Calculated properties

We ran r²SCAN-L on La₂Pt₂In intermetallic (P4/mbm) and found that its mean density of states in a window of roughly ±0.4 eV centred on EF is 0.642 states/eV per atom. When a neutral germanium-on-titanium antisite (Ge_Ti) (8-fold site) in zirconium titanium germanide Zr₅Ti₅Ge₆ (Amm2) (32-atom cell) is calculated with DFT-r2SCAN, the mean density of states in a window of roughly ±0.4 eV centred on EF is 0.584 states/eV per atom. We ran BLYP on silver substituting for rhodium (Ag_Rh) (5-fold site) in lanthanum manganese rhodium antimonide La₂MnRh₃Sb₄ (C222) (1 in 9) and found that its mean density of states in a window of roughly ±0.4 eV centred on EF is 0.561 states/eV per atom, its spin polarization near EF is -5.41 %, its total magnetic moment per cell is 11.06 μ_B and its maximum local spin moment is 3.716 μ_B. When In₄NSb₃ (Pmm2) is calculated with DFT (LDA), the mean density of states in a window of roughly ±0.4 eV centred on EF is 0.203 states/eV per atom. When the barium copper arsenide BaCuAs (P6₃/mmc) is calculated with DFT-PBEsol, the mean density of states in a window of roughly ±0.4 eV centred on EF is 0.201 states/eV per atom. We ran HSE06+D3(BJ) on HfPt₃Se₅Te₃ (P3m1) and found that its mean density of states in a window of roughly ±0.4 eV centred on EF is 0.207 states/eV per atom. When SiSn (Cm) is calculated with DFT-PBEsol, the mean density of states in a window of roughly ±0.4 eV centred on EF is 0.111 states/eV per atom. When Ta substituting for Sb in famatinite Cu3SbS4 (I-42m) (1 in 4) is calculated with DFT-HSE06, the mean density of states in a window of roughly ±0.4 eV centred on EF is 0.023 states/eV per atom.